DFT results

Calculations on MgPt3Se8 (R-3m) with HSE06+D3(BJ) yield a minimum optical phonon frequency ω_min at the Γ point (imaginary modes negative) of 61.67 cm⁻¹. With DFT-PBEsol, we obtain for Hf2WAg (P4/mmm) a minimum optical phonon frequency ω_min at the Γ point (imaginary modes negative) of 94.15 cm⁻¹, a phonon resistivity ρph perpendicular to c at T = 300 K of 24.25 micro-ohm cm, a c-axis resistivity due to electron-phonon scattering at 300 K of 20.58 micro-ohm cm, an e-ph coupling constant of 0.492 and an electronic MFP λe (T = 300 K) of 5.065 nm. With PET-OMat-S (machine-learned potential), we obtain for Ag5SnSb (P4/mmm) (remark: doubtful: it relaxed to a cell whose proportions differ from the given one's by over 8%) a minimum optical phonon frequency ω_min at the Γ point (imaginary modes negative) of 52.63 cm⁻¹. With MACE-MPA-0 (machine-learned potential), we obtain for Sr2IrAl2 (C2/m) a minimum optical phonon frequency ω_min at the Γ point (imaginary modes negative) of 53.49 cm⁻¹. Calculations on Be2Cd3SSe4 (Imm2) with DFT-r2SCAN yield a minimum optical phonon frequency ω_min at the Γ point (imaginary modes negative) of 41.05 cm⁻¹, an average high-frequency dielectric constant of 6.000 and a static refractive index n(0) averaged over directions of 2.450. Calculations on WPd3 (I4/mmm) (cell parameters taken from NbPd3) with DFT-PBEsol yield a minimum optical phonon frequency ω_min at the Γ point (imaginary modes negative) of 109.0 cm⁻¹. With HISS, we obtain for BaSrCa2P2O (I4mm) (uniaxial ε_[001] = +1%, ε⊥ = 0) a minimum optical phonon frequency ω_min at the Γ point (imaginary modes negative) of 83.88 cm⁻¹. Calculations on SrNbNO2 (P4mm) with DFT-r2SCAN yield a minimum optical phonon frequency ω_min at the Γ point (imaginary modes negative) of 139.7 cm⁻¹, an average high-frequency dielectric constant of 4.944 and a static refractive index n(0) averaged over directions of 2.223.